DFT results

We ran PET-MAD-S 1.6+D3(BJ) (machine-learned potential) on Sc2In2AlGaN6 in Cm and found that its volume of the conventional unit cell (Z = 2) is 261.2 Å³. When Ti3Si in Pmmn is calculated with GGA-PBEsol, the unit-cell volume (8 atoms) is 120.8 Å³. When rhombohedral LiMnPb4S11Ta5 in R3m is calculated with r²SCAN+rVV10, the volume of the unit cell (hexagonal axes, 66 atoms) is 1339 Å³ and the volume per atom is 20.29 Å³. We ran GGA-PBEsol on monoclinic Ge6S3Se2Te in C2/m and found that its volume of the unit cell (Z = 2) is 508.2 Å³.